- silver gallium telluride (AgGaTe2) (I-42d, #122): Meep, on r2SCAN with the gap of HSE06 metalens zone efficiency at 532 nm 10.2 %